Calculated properties

BaZnO2 (space group P3121) by HSE06 → unit cell volume 201.9 Å³, number of formula units Z 3, volume per atom 16.83 Å³
Mg3Hg3Se5S (space group Cm) by PET-OMat-S (machine-learned potential) → cell volume (24 atoms) 675.3 Å³, volume per atom 28.14 Å³
NbV5 (space group P-3m1) by OFR2 → cell volume 83.34 Å³, number of atoms in the cell 6
Co2TiWO8 (space group Amm2) by PET-OMat-S (machine-learned potential) (remark: not the ground state) → unit cell volume 312.7 Å³, number of atoms in the cell 24, volume per atom 13.03 Å³
TlAgTe (space group Pnma) by r2SCAN → unit cell volume 342.0 Å³, number of atoms in the cell 12
InPt5Pd2 (space group I4/mmm) by HSE06 → conventional cell volume 248.3 Å³, number of formula units Z 2
Fe4Co3Pt (space group Cmmm) by EAM (force field) → unit-cell volume 183.0 Å³, number of formula units Z 2
CsAgTe (space group Cmcm) by r2SCAN+rVV10 → unit cell volume (12 atoms) 492.0 Å³, volume per atom 41.00 Å³
Pb2CuMoO6 (space group P-1) by r2SCAN → conventional cell volume 683.6 Å³, number of formula units Z 4, volume per atom 17.09 Å³
La2GaAl2Sn (space group Ama2) by PET-MAD-S 1.6 (machine-learned potential) → cell volume 1229 Å³, number of atoms in the cell 48
NaMoIn2F6 (space group Fm-3m) by HISS → volume of the unit cell 651.0 Å³, number of formula units Z 4
B3 BeSe by r2SCAN+rVV10 → volume of the unit cell 136.4 Å³, number of formula units Z 4, volume per atom 17.05 Å³
HfTi3Si2C6 (space group P3m1) by HSE06 → unit cell volume 150.3 Å³, number of formula units Z 1, volume per atom 12.53 Å³
V3BiSb (space group R-3m) by PET-MAD-S 1.6 (machine-learned potential) → cell volume (hexagonal axes) 549.0 Å³, number of atoms in the cell 30, volume per atom 18.30 Å³
Ni2GeO6 (space group C2/m) by rVV10 → unit cell volume 189.3 Å³, number of formula units Z 2
Ba3Sr2Pt2 (space group C2/m) by r2SCAN → unit cell volume 548.7 Å³, number of atoms in the cell 14
MgGeO3 (space group Cm) by SevenNet-0 (machine-learned potential) → volume of the conventional unit cell 225.4 Å³, number of formula units Z 4
Sc2Ga (space group P63/mmc) by PET-MAD-S 1.6 (machine-learned potential) → cell volume (Z = 2) 121.9 Å³
rock-salt MgSe (space group Fm-3m) by PBEsol → unit cell volume (Z = 4) 161.8 Å³, volume per atom 20.23 Å³
Rh2ZnB2 (space group I4/mmm) by HSE06 → cell volume V 108.1 Å³, number of formula units Z 2
cubic BaSnO3 (space group Pm-3m) by PBEsol → unit cell volume (5 atoms) 73.57 Å³
Ni2InAlO5 (space group P-1) by r2SCAN+U → cell volume (Z = 4) 381.6 Å³
MnZn12 (space group Im-3) by PBEsol → unit cell volume (26 atoms) 372.0 Å³, volume per atom 14.31 Å³
CuPtMo2S6 (space group R-3m) by r2SCAN+rVV10 → unit-cell volume (hexagonal axes) 519.9 Å³, number of formula units Z 3, volume per atom 17.33 Å³